| crystal | space group | theory | absorption of a small sphere in water (400 to 700 nm) [μm²/μm³] | absorption of a small sphere in water (700 to 1350 nm) [μm²/μm³] |
|---|---|---|---|---|
| rhombohedral PuBaO2 | #166 | r²SCAN+U | 34 | 17 |
| hexagonal Hf3BaN4 | #194 | r²SCAN | 33 | 8.0 |
| tetragonal Zr8La | #139 | r²SCAN | 14 | 4.0 |
| tetragonal FeTbSi | #129 | r²SCAN | 19 | 6.7 |